According to r2SCAN+rVV10, Ba2TaS4 [I4/mmm] has a nearest neighbours (Ta–S) of 2.39 Å and a nearest neighbours (Ba–S) of 3.08 Å.

According to r2SCAN+rVV10, Bi3SbTe6 [R-3m, #166] has a nearest neighbours (Sb–Te) of 2.99 Å and a nearest neighbours (Bi–Te) of 3.06 Å.

At the r2SCAN+rVV10 level, Ag3OsBr2Cl6 [C2/m] shows a nearest neighbours (Os–Cl) of 2.32 Å and a nearest neighbours (Ag–Br) of 2.63 Å.

At the r²SCAN level, ScHfZr2N [P4/mmm] shows a nearest neighbours (Hf–N) of 2.21 Å, a nearest neighbours (Zr–N) of 2.31 Å and a nearest neighbours (Sc–Zr) of 3.20 Å.